First-principles data

HSE06 run on Ga11MnBi12O48 (space group Cmmm, no. 65) finished: volume = 11.7 Å³/atom
PBEsol run on Mg3ZnS4 (space group P-43m) finished: volume = 21.7 Å³/atom
PBEsol run on VCaRbI2Cl4 (space group C2, no. 5), spins alternating (010) planes finished: volume = 33.2 Å³/atom
r2SCAN run on Hf4MoC3N2 (space group R-3m) finished: volume = 11.7 Å³/atom
r²SCAN+rVV10 run on InPbTl2Br6 (space group R3, no. 146) finished: volume = 35.8 Å³/atom
r2SCAN run on AlSe (space group I4/mmm, no. 139) finished: volume = 20.1 Å³/atom
r2SCAN run on HfFr2H6 (space group P-3m1, no. 164) finished: volume = 20.8 Å³/atom
TM run on Ga2Pb2O5 (space group Ima2, no. 46) finished: volume = 13.7 Å³/atom
rev-vdW-DF2 run on PtSn2S6 (space group P-3m1, no. 164) finished: volume = 21.4 Å³/atom
r2SCAN run on BiCdAuPt3Th4 (space group Pm, no. 6) finished: volume = 24.8 Å³/atom
r2SCAN run on AgScY2 (space group P4mm, no. 99) finished: volume = 26.6 Å³/atom
r2SCAN run on Sc2CHF (space group P3m1, no. 156) finished: volume = 11.5 Å³/atom